Calculated properties

When NiIn2Te4 (P1) is calculated with r2SCAN+rVV10, the sizes of spin moments (with spin-orbit coupling, Ni) is 1.17 μB.
When PuPd5 (#65) is calculated with r2SCAN meta-GGA, the sizes of spin moments (with spin-orbit coupling, Pu) is 3.98 μB and the net spin moment (with spin-orbit coupling) is 4.04 μB per formula unit.